First-principles data

Within LDA, D022 TaNi3 is found to have a unit cell volume (Z = 2) of 92.85 Å³ and a volume per atom of 11.61 Å³.
Within r²SCAN+rVV10, Zn3MoO6 in Pna21 is found to have a unit cell volume of 436.0 Å³ and a number of atoms in the cell of 40.
Al2S3 in P3m1 was studied in r²SCAN+D3(BJ), where its unit cell volume equals 96.82 Å³, its number of formula units Z equals 1 and its volume per atom equals 19.36 Å³.
In2AlPSb2 in P3m1 was studied in PBE, where its unit cell volume (6 atoms) equals 185.4 Å³.
Within MS1, Pd5AuInSb in Amm2 is found to have a unit cell volume of 258.6 Å³ and a number of atoms in the cell of 16.
rock-salt TaN was studied in PBE, where its unit cell volume (8 atoms) equals 86.22 Å³.
NaRuF6 in R-3 was studied in r²SCAN, where its unit cell volume (hexagonal axes, 24 atoms) equals 349.2 Å³ and its volume per atom equals 14.55 Å³.
RbAlBr5Cl in P1 was studied in PBEsol, where its unit cell volume equals 297.6 Å³, its number of atoms in the cell equals 8 and its volume per atom equals 37.20 Å³.
CaMg2P2 in P-3m1 was studied in PBEsol, where its unit cell volume equals 105.8 Å³ and its number of formula units Z equals 1.
Within r²SCAN, BaPO3F in P21/c is found to have a unit cell volume (Z = 8) of 720.5 Å³.
Within HSE06, ordered Ga0.6In0.4Bi in I-4m2 is found to have a unit cell volume of 690.9 Å³, a number of atoms in the cell of 20 and a volume per atom of 34.55 Å³.
WSe3 in P-42_1m was studied in rev-vdW-DF2, where its unit cell volume equals 478.8 Å³ and its number of atoms in the cell equals 16.
Within r²SCAN+rVV10, Cu2CoSe3 in Cc is found to have a unit cell volume of 478.1 Å³ and a number of formula units Z of 4.
NaPrSe2 in R-3m was studied in r²SCAN+rVV10, where its unit cell volume (hexagonal axes) equals 328.1 Å³, its number of formula units Z equals 3 and its volume per atom equals 27.34 Å³.
LiCaF3 in R3c was studied in r²SCAN, where its unit cell volume (hexagonal axes, 30 atoms) equals 342.9 Å³ and its volume per atom equals 11.43 Å³.
CdMn7O12 in Im-3 was studied in r²SCAN, where its unit cell volume (40 atoms) equals 398.0 Å³.
Ba3RhMn2O9 in R3m was studied in PBEsol, where its unit cell volume (hexagonal axes, 45 atoms) equals 580.9 Å³.
SnSi3CGe3 in Pm was studied in HSE06, where its unit cell volume (Z = 1) equals 160.5 Å³.
Within HSE06, NaSnO(AsO4) in C2/c is found to have a unit cell volume of 411.5 Å³ and a number of formula units Z of 4.
WNb3S4Se2Te2 in P3m1 was studied in rev-vdW-DF2, where its unit cell volume equals 509.6 Å³ and its number of atoms in the cell equals 24.
NaVNiAs2 in I-4m2 was studied in N12, where its unit cell volume (10 atoms) equals 174.7 Å³.
TiS in Cmcm was studied in LDA, where its unit cell volume equals 111.5 Å³ and its number of atoms in the cell equals 8.
Cs(H2S)2(SeH) in Pmc2_1 was studied in HSE06, where its unit cell volume equals 393.3 Å³ and its number of atoms in the cell equals 18.
W2NbC3 in Cm was studied in r²SCAN, where its unit cell volume (Z = 4) equals 259.6 Å³.
Within PBEsol, inverse Heusler Mn2CoGe in F-43m (remark: doubtful) is found to have a unit cell volume (Z = 4) of 180.1 Å³.
La2Au in Pnma was studied in r²SCAN+rVV10, where its unit cell volume (Z = 4) equals 358.9 Å³ and its volume per atom equals 29.91 Å³.
RbZnP in P-6m2 was studied in r²SCAN, where its unit cell volume (3 atoms) equals 78.33 Å³.
Within PBEsol, SrAg2GeSi in I4mm is found to have a unit cell volume of 201.6 Å³ and a number of formula units Z of 2.
B2 RuZr in Pm-3m was studied in HSE06, where its unit cell volume (Z = 1) equals 34.29 Å³ and its volume per atom equals 17.14 Å³.
Within HSE06, CoNi2Si3P6 in C2 is found to have a unit cell volume (Z = 2) of 393.6 Å³.
CuAlSiSe4 in I-4 was studied in PET-MAD-S 1.6 (machine-learned potential), where its unit cell volume (Z = 2) equals 326.5 Å³.
In3Ga2Al3P3N5 in Cm was studied in vdW-DF, where its unit cell volume (Z = 2) equals 544.6 Å³.